Calculated properties

[r2SCAN] Ba2LaCu6 (space group P6/mmm): unscreened intraband plasma energy = 4.14 eV, minimum unscreened ħω_p over polarizations = 3.58 eV, lowest volume plasmon energy E_p = 7.64 eV, localised surface plasmon Q factor (−ε_1/ε_2) for 633 nm light = 0.54, solar energy absorption of an opaque layer = 41 %, light transmittance τ_v of a 10 nm layer = 38 %
[r2SCAN] Ta2MnCo9 (space group P4/mmm): unscreened intraband plasma energy = 3.27 eV, minimum unscreened ħω_p over polarizations = 2.79 eV, lowest volume plasmon energy E_p = 16.46 eV, solar energy absorption of an opaque layer = 39 %, light transmittance τ_v of a 10 nm layer = 14 %, hyperbolic bandwidth = 0.00 eV
[r2SCAN] ScHf2Zn3 (space group P4/mmm): unscreened intraband plasma energy = 3.22 eV, minimum unscreened ħω_p over polarizations = 2.72 eV, lowest volume plasmon energy E_p = 14.69 eV, solar energy absorption of an opaque layer = 46 %, light transmittance τ_v of a 10 nm layer = 20 %, hyperbolic bandwidth = 0.00 eV
[r2SCAN] Sr3Rh2P (space group R-3c): unscreened intraband plasma energy = 3.96 eV, minimum unscreened ħω_p over polarizations = 1.33 eV, lowest volume plasmon energy E_p = 8.21 eV, solar energy absorption of an opaque layer = 55 %, light transmittance τ_v of a 10 nm layer = 46 %, hyperbolic bandwidth = 1.05 eV
[r2SCAN] HfNiRhPd (space group Pmmm): unscreened intraband plasma energy = 4.19 eV, minimum unscreened ħω_p over polarizations = 3.91 eV, lowest volume plasmon energy E_p = 9.58 eV, solar energy absorption of an opaque layer = 46 %, light transmittance τ_v of a 10 nm layer = 12 %, hyperbolic bandwidth = 0.00 eV
[r2SCAN] ScRh2B3 (space group Cmcm): unscreened intraband plasma energy = 3.56 eV, minimum unscreened ħω_p over polarizations = 1.74 eV, lowest volume plasmon energy E_p = 21.12 eV, solar energy absorption of an opaque layer = 46 %, light transmittance τ_v of a 10 nm layer = 22 %, hyperbolic bandwidth = 0.00 eV
[r²SCAN+rVV10] Nb2NiSe4S2 (space group C2/m): unscreened intraband plasma energy = 1.95 eV, minimum unscreened ħω_p over polarizations = 0.30 eV, lowest volume plasmon energy E_p = 20.62 eV, solar energy absorption of an opaque layer = 64 %, light transmittance τ_v of a 10 nm layer = 37 %, hyperbolic bandwidth = 0.25 eV
[r2SCAN] SmIr2B2 (space group Fddd): unscreened intraband plasma energy = 4.06 eV, minimum unscreened ħω_p over polarizations = 3.39 eV, lowest volume plasmon energy E_p = 12.71 eV, solar energy absorption of an opaque layer = 52 %, light transmittance τ_v of a 10 nm layer = 35 %, hyperbolic bandwidth = 0.00 eV
[r2SCAN] Ca2BN2 (space group I4/mmm): unscreened intraband plasma energy = 1.54 eV, minimum unscreened ħω_p over polarizations = 1.39 eV, lowest volume plasmon energy E_p = 0.72 eV, threshold photon energy ħω_ib for interband absorption = 1.09 eV, optical transparency window width ΔE above the plasmon = 0.37 eV, solar energy absorption of an opaque layer = 71 %
[r2SCAN] LaPd7 (space group Fm-3m): unscreened intraband plasma energy = 3.71 eV, lowest volume plasmon energy E_p = 9.21 eV, localised surface plasmon Q factor (−ε_1/ε_2) for 633 nm light = 0.22, solar energy absorption of an opaque layer = 41 %, light transmittance τ_v of a 10 nm layer = 34 %, average interband ε₂ between 800 and 2500 nm = 47
[r2SCAN] Y2IrSi (space group P21/m): unscreened intraband plasma energy = 3.07 eV, minimum unscreened ħω_p over polarizations = 2.44 eV, lowest volume plasmon energy E_p = 15.14 eV, localised surface plasmon Q factor (−ε_1/ε_2) for 633 nm light = 0.26, solar energy absorption of an opaque layer = 44 %, light transmittance τ_v of a 10 nm layer = 39 %
[r2SCAN] Mg3Cu2 (space group P4/mbm): unscreened intraband plasma energy = 6.28 eV, minimum unscreened ħω_p over polarizations = 6.13 eV, lowest volume plasmon energy E_p = 11.41 eV, localised surface plasmon Q factor (−ε_1/ε_2) for 633 nm light = 2.3, solar energy absorption of an opaque layer = 15 %, light transmittance τ_v of a 10 nm layer = 25 %